{"formula": "ordered Mg0.25Cd0.5Hg0.25Te", "sg": "#6", "case": "Ag atom occupying a Mg lattice site (AgMg), 1 in 4", "xc": "r2SCAN-L", "calculated widest gap near the Fermi level [eV]": 0.712, "calculated gap between filled and empty levels [eV]": 0.000}